Computed values

crystal  symmetry  system  method  remark  result
tetragonal RhCoY2  #123  -  r²SCAN  -  real part of the dielectric constant at a wavelength of 633 nm -4.0; dielectric loss factor ε″ at 633 nm wavelength 20
KMnOsO6  P312  -  r²SCAN shifted to the HSE06 gap  -  theoretical absorption threshold measured from the band-gap energy 0.07 eV; direct absorption edge (α = 10 μm⁻¹) 2.88 eV; direct contribution to the absorption coefficient at 589 nm 1.1 per μm; photovoltaic efficiency limit of a 0.5 μm film from direct optical transitions 21.9 %
8H-SiC  -  substitutional Co impurity at the Si site  the study of a defect (r²SCAN, along one configuration coordinate)  -  defect emission linewidth (FWHM) at T = 300 K 0.37 eV; Huang-Rhys factor of the defect 3.1
WC-type NbN (10-10) surface  -  -  r²SCAN  -  surface energy per unit area 2.88 J/m²
orthorhombic SnNiLa2  #62  -  HSE12  -  theoretical energy gap 0.00 eV
cubic GaCuC4P4  #215  -  GAM  doubtful: it includes the strain energy of another functional's geometry  heat of formation 1.07 eV/atom
Ti5Ge3  P63/mcm  at 300 K  r²SCAN  -  50% thermal conductivity accumulation frequency 93 cm-1; 90% thermal conductivity accumulation frequency 226 cm-1
tetragonal ZrY4N5  #87  -  r²SCAN  -  dimensionless electron–phonon coupling (EPC) strength λ 0.35; proportion of the total e-ph coupling strength λ carried by the three lowest-lying branches 17 %; superconducting transition temperature 0.20 K; superconducting Tc from anisotropic theory 0.30 K; T_c^McMillan 0.25 K; superconducting transition temperature from the Allen–Dynes formula 0.25 K
trigonal NiPt2Si6  #164  -  LDA  -  average volume per atom 14.9 Å³ per atom
W2RhPt  P4/mmm  -  r²SCAN  -  W-site field-gradient asymmetry parameter 0.08; electric field gradient V_zz at Rh -4.87 ×10²¹ V/m²; Rh-site field-gradient asymmetry parameter 0.00
tetragonal Cu2Au2ZrScMg2  #115  -  PET-OMat-S (machine-learned potential)  -  elastic constant C44 47.17 GPa; Poisson's ratio ν_H in the Hill approximation 0.358; v_L (polycrystal) 4.069 km/s; transverse acoustic velocity v_T in polycrystalline form 1.915 km/s; Debye temperature derived from elastic moduli 246.4 K
monoclinic Ru4Nb5B  #11  -  r²SCAN  -  ρ_calc 9.80 g/cm3; decomposition energy (negative if stable) 28 meV per atom; energy of cohesion 6.74 eV/atom; electronic DOS g(E_F) 0.64 per eV per atom
monoclinic Pu3HgTl4O12  #12  -  r²SCAN+U  -  magnetic polarization J 0.21 T
Y3MnB7  Cmcm  (100) surface, ending in Y3MnB7 over Y3MnB7  r²SCAN  -  direction-averaged surface stress (tensile positive) 2.3 N/m
Ca6Sb2ON  Fm-3m  -  r²SCAN  -  plasma energy ħω_p 2.79 eV; Fermi velocity v_F (rms) 5.47 ×10⁵ m/s; ρλ 35.7 ×10⁻¹⁶ Ω m²
monoclinic InMnNa2Se4  #10  -  r²SCAN  -  E_F-referenced center of mass of the occupied Se 4p partial DOS -2.48 eV